Computed values

Within r2SCAN meta-GGA, HfO6Zr2 (Pbca, orthorhombic) is found to have a volume of the conventional unit cell (72 atoms) of 843.8 Å³ and a volume per atom of 11.72 Å³. GaOSc2Y (P4/mmm, tetragonal) was studied in AM05, where its volume of the conventional unit cell equals 87.12 Å³ and its number of formula units Z equals 1. Within r²SCAN+rVV10, As2Cs2InNa (Ibam, orthorhombic) is found to have a cell volume V (24 atoms) of 784.8 Å³. Within GGA-PBEsol, Cd3S4Zn (P-43m, cubic) is found to have a unit cell volume of 186.3 Å³ and a number of formula units Z of 1.